First-principles data

stannite-type SnZnCu2S4
functional: r²SCAN
dimensionless Fröhlich coupling strength for electrons: 0.150
e⁻ polaron binding energy: 5.3 meV
electron-polaron mass m_pol: 0.11 mₑ
dimensionless Fröhlich hole–phonon coupling constant: 0.359
polaron binding energy Ep (holes): 13 meV

In/GaP(110) interface
functional: r²SCAN
interface energy per unit area: 0.409 J/m2

C6H22Cl7N4Rh in C2/c
functional: r2SCAN+rVV10
formation energy from the elements: -0.48 eV per atom

Ba2Te3 in P-1, free holes
functional: HSE06 + spin-orbit coupling
maximum PF/τ at 300 K: 15 ×10¹⁰ W/(m K² s)
maximum PF/τ at 600 K: 42 ×10¹⁰ W/(m K² s)
maximum PF/τ at 900 K: 68 ×10¹⁰ W/(m K² s)

PdZnLa2O6 in P21/c, point defect La_{Pd}
functional: r2SCAN with HSE06 band edges
(0/−) acceptor level above the valence band: 0.63 eV
(0/−) acceptor level below the conduction band: 2.31 eV

MoWS4 in Cmm2, point defect S_{Mo}, in the growth regime where the defect forms most readily
functional: r2SCAN+rVV10 with HSE06 band edges
formation energy at the VBM for charge state +1: 3.37 eV
formation energy at the VBM for charge state 0: 3.09 eV
formation energy at the VBM for charge state -1: 3.87 eV
formation energy at the VBM for charge state -2: 5.17 eV

HfTe5 in Cmcm
functional: optB86b-vdW
total magnetic moment per atom: 0.00 μB/atom

GaZn2Zr3 in Cmmm
functional: r²SCAN
Zr 4d projected DOS at the Fermi level (states/eV per Zr atom): 1.00
Zn 3d projected DOS at the Fermi level (states/eV per Zn atom): 0.010
Ga 4s projected DOS at the Fermi level (states/eV per Ga atom): 0.012
Ga 4p projected DOS at the Fermi level (states/eV per Ga atom): 0.26

Zn3Cd3SeTe5 in P3m1
functional: GLLB-SC
calculated band-gap energy: 0.81 eV

ZrTi4Pd5 in P4/mmm
functional: r²SCAN
formation energy from the elements: -0.54 eV per atom

Mg2SrN2 in P-3m1
functional: r2SCAN+rVV10
B0: 104 GPa

NbSc2NaO6 in R3
functional: GGA-PBEsol
calculated band-gap energy: 3.69 eV

SnZr4S8 in R-3m
functional: r²SCAN
remark: metallic, and in good metals electrons carry most of the heat
bulk modulus divided by modulus of rigidity: 1.42
longitudinal sound velocity vL: 4.61 km s⁻¹
transverse sound velocity: 2.78 km s⁻¹
Debye-averaged speed of sound: 3.07 km s⁻¹
θD: 317 K
minimum lattice contribution to the thermal conductivity: 0.68 W m⁻¹ K⁻¹

NiAgAl3 in P3m1, neutral Ag vacancy, 45-atom cell
functional: N12-SX
density of electronic states g(E) within roughly 0.4 eV on either side of the Fermi level: 0.172 states/eV per atom

InBa3 in P63/mmc
functional: r²SCAN
reflectivity (450 nm): 46 %
reflectivity (550 nm): 45 %
reflectivity (633 nm): 48 %
reflectivity (650 nm): 50 %

LaCuGa2 in Cmmm
functional: r²SCAN
formation energy from the elements: -0.57 eV per atom

MnS2 in C2/m
functional: r2SCAN+rVV10
S quadrupolar coupling magnitude: 4.43 MHz
highest nuclear quadrupole resonance frequency of sulfur: 2.22 MHz

In2Au7CaSi2 in C2/m
functional: r²SCAN
width of the energy range where the principal components of Re ε differ in sign: 0.00 eV
average interband contribution to Im(ε) in the 800–2500 nm range: 38

TaCr2 in P63/mmc
functional: r²SCAN
CIELAB lightness L*: 83
CIELAB b* (+ yellow, − blue): -2
chroma in the CIE L*a*b* colour space: 2

NaPd2PtSi2 in Imm2
functional: r²SCAN
plasma energy: 3.26 eV
vF,rms: 5.56 ×10⁵ m/s
interconnect figure of merit ρλ: 26.9 ×10⁻¹⁶ Ω m²
minimum plasma frequency: 3.13 eV
largest principal plasma frequency: 3.41 eV
product of bulk resistivity and mean free path (ρ0λ) along the optimal axis: 25.5 ×10⁻¹⁶ Ω m²

ZrOsP in Pnma
functional: r²SCAN
shortest Os–P bond length: 2.41 Å
shortest Zr–P bond length: 2.76 Å

BaAu2ZnGa in I-4m2
functional: r²SCAN
shortest Au–Ga bond length: 2.63 Å
shortest Au–Zn bond length: 2.63 Å
shortest Ba–Au bond length: 3.54 Å

Mg2RhCu3 in R-3m, (21-31) surface
functional: r²SCAN
workfunction: 3.95 eV

InAsS4 in I-4
functional: r2SCAN+rVV10 and r2SCAN
elastic constant C16: 0.5 GPa